{"compound": "Ba2Pb3SnS6", "space_group": "C2", "method": "WC", "remark": "doubtful: the cell and its end members may not have kept one structure", "mixing energy relative to Ba5SnS6 and Pb5SnS6 in the C2/m structure [meV/atom]": -1.796}